| crystal | symmetry | system | theory | remark | formation energy [eV] |
|---|---|---|---|---|---|
| monoclinic ScTl2BiS4 | P2/m, #10 | neutral H in an interstitial position, pure-element reservoirs, 32-atom supercell | GAM | doubtful: it includes the strain energy of another functional's geometry | 1.62 |
| trigonal TlGeSbBr6 | P312, #149 | neutral Li in an interstitial position, pure-element reservoirs, 27-atom supercell | r2SCAN+D3(BJ) | - | -0.88 |
| tetragonal YRh2B2C | I4/mmm, #139 | neutral Y monovacancy, Y-rich conditions | r2SCAN | - | 5.91 |
| orthorhombic SnGeO4 | Cmmm, #65 | neutral Ge monovacancy, Ge-rich conditions | r2SCAN | - | 11.14 |